First-principles data

We ran phonons alone in r²SCAN, at 300 K on B2 OsTi and found that its electron MFP at 300 K from r²SCAN is 61.3 nm. When Bi2CdSr (I4/mmm) is calculated with PBEsol, the isochoric thermal pressure coefficient γV at 300 K calculated with PBEsol is 1.92 MPa/K and the (∂T/∂P)_S at 300 K from PBEsol is 12.6 K/GPa. We ran PBEsol+DMFT at 600 K, paramagnetic on OsCrBa2O6 (P6_3mc) (double counting: following, kelvin: 600) and found that its DMFT gap in the paramagnetic phase is 0.0 eV, its largest long-time local moment (z component, paramagnetic DMFT) is 2.0 Bohr magnetons and its maximum root-mean-square z component of the instantaneous local moment in DMFT is 2.56 Bohr magnetons. When Hg4YNaO4 (C2/c) is calculated with r2SCAN, the enthalpy of formation is -1.40 eV/atom. When orthorhombic lead(II) chloride(010) surface (4.5-Å-thick slab) is calculated with PBEsol, the surface electron affinity is 4.02 eV. We ran r²SCAN+U on WMn2F7 (P-1) and found that its mass per unit volume is 5.34 g/cc and its E_hull (compound itself excluded from the hull) is 66 meV/atom. When Ir3Hf3GeSi2 (P-62m) is calculated with r2SCAN, the magnetization M is 0.00 μB/atom. When LuZn3Sn (I4mm) is calculated with PBE, the volume per atom is 19.8 Å³ per atom.